Simulation summary

With BLYP, we obtain for spinel MnCr2S4 (Fd-3m) a magnetization M of 0.14 μB/atom. As measured, MnCr2S4 (Fd-3m) has a saturation moment per atom of 0.186 μB (spinel, low temperature, canted Mn sublattice). With r2SCAN+rVV10, we obtain for monoclinic C12H13NO3 (P21, No. 4) a per-atom electron population of the occupied N(2p) states of 3.9 and a centroid of the occupied N 2p PDOS (E_VBM = 0) of -5.08 eV. With r2SCAN meta-GGA, we obtain for orthorhombic Ru3Sr4O10 (Cmce, No. 64) a logarithmic derivative of the magnetic moment with respect to volume of 0.07. With r2SCAN meta-GGA, we obtain for orthorhombic RuO2F (Pnna, No. 52) (T/K = 300) a median group velocity of heat-carrying phonons along the direction of highest thermal conductivity of 2.5 km/s and a median lifetime of heat-carrying phonons along the direction of highest thermal conductivity of 16 ps. Calculations on p-type carriers in tetragonal ordered Mg0.5Zn0.5Se (I-42d, No. 122) with r2SCAN + spin-orbit coupling yield a Seebeck coefficient at 300 K and a carrier concentration of 1e+18 cm⁻³ of 548 μV K⁻¹, a Seebeck coefficient at 300 K and a carrier concentration of 1e+19 cm⁻³ of 351 μV K⁻¹, a Seebeck coefficient at 300 K and a carrier concentration of 1e+20 cm⁻³ of 170 μV K⁻¹ and a Seebeck coefficient at 300 K and a carrier concentration of 1e+21 cm⁻³ of 58 μV K⁻¹. With r2SCAN+rVV10, we obtain for trigonal Ti2Te3 (P-31c, No. 163) a saturation magnetic polarisation Js of 0.080 T and a P(EF) of 4 %. With DFT (PBEsol), we obtain for orthorhombic K3FrI4 (Cmmm, No. 65) a calculated minimum vertical band gap of 3.643 eV. With r2SCAN shifted to the HSE06 gap, we obtain for Ag2Mg3F8 (C2/m) a long-wavelength index of refraction of 1.46, an electronic contribution to the dielectric constant of 2.14, a refractive index at 589 nm of 1.47, a long-wavelength Δn of 0.005, a 589 nm birefringence of 0.006 and an Abbe no. of 74. Calculations on monoclinic In2TlLi3O6 (C2/m, No. 12) with HSE06 hybrid DFT yield a calculated band gap of 3.03 eV. With r2SCAN meta-GGA, we obtain for orthorhombic InIrMg (Pmmm, No. 47) an imaginary part of the interband dielectric function at 3 eV of 4.6 and an imaginary part of the interband dielectric function at 5 eV of 9.0. Calculations on RbVF4 (C2/c) with HSE06 hybrid DFT yield a calculated band gap of 3.51 eV. With r2SCAN with HSE06 band edges, we obtain for Si(110) covered by WSi2, with interfacial Sb (remark: this method failed its lab check) an n-SBH of 0.34 eV and a p-SBH of 0.78 eV. With HSE06 hybrid DFT, we obtain for Mg on Ga's site in Ga4Sb3As (P-43m) an E(1−/0) - E_VBM of 0.02 eV and an E_CBM - E(1−/0) of 0.45 eV. With HSE06 hybrid DFT, we obtain for monoclinic Pb2SnSTe2 (C2/m, No. 12) (C2/m configuration) an energy relative to the ordered Imm2 structure of -0.034 meV per atom. Calculations on orthorhombic Ga2Sr3P4 (Pnnm, No. 58) with r2SCAN + spin-orbit coupling (remark: The undoped crystal's own electrons and holes change the coefficient by 10 μV/K or more up to 10¹⁹ per cm³ at 900 K, and the second set's often at heavier doping and lower temperature too. Those values hang on the gap, and on giving electrons and holes the same relaxation time. r2SCAN usually makes a gap too narrow. HSE06 gives these bands a gap of 1.20 eV) yield an intrinsic σ/τ at 600 K of 0.0037 ×10¹⁸ per Ω m s and an intrinsic σ/τ at 900 K of 0.084 ×10¹⁸ per Ω m s. With r2SCAN+rVV10 with HSE06 band edges, we obtain for LaCuOS(001) on top of InGa3N4(010) [wurtzite (11-20)] a band offset VBM(LaCuOS) − VBM(InGa3N4) of 0.36 eV and a band offset CBM(LaCuOS) − CBM(InGa3N4) of 1.03 eV.